triclinic C10H7Br2NO3S (P-1)
functional: r2SCAN+rVV10
cell volume (Z = 2): 588.0 Å³

triclinic V2B2O5 (P-1)
functional: r2SCAN+U
cell volume: 181.4 Å³
number of atoms in the cell: 18

rock-salt RbH (Fm-3m)
functional: PBEsol
cell volume (Z = 4): 208.2 Å³

Gd2Pt2Ge (Fdd2)
functional: PBE+U
cell volume (40 atoms): 857.2 Å³
volume per atom: 21.43 Å³

MgAgBi (F-43m)
functional: r2SCAN+rVV10
cell volume: 313.1 Å³
number of atoms in the cell: 12
volume per atom: 26.09 Å³

triclinic Sr2CoCrO8 (P-1)
functional: r²SCAN
cell volume (Z = 2): 341.3 Å³
volume per atom: 14.22 Å³

cubic Ta (Pm-3n)
functional: SG4
cell volume: 145.6 Å³
number of atoms in the cell: 8
volume per atom: 18.20 Å³

monoclinic IrCo4Ni2 (Cm)
functional: PET-OMat-S (machine-learned potential)
cell volume (14 atoms): 160.4 Å³
volume per atom: 11.46 Å³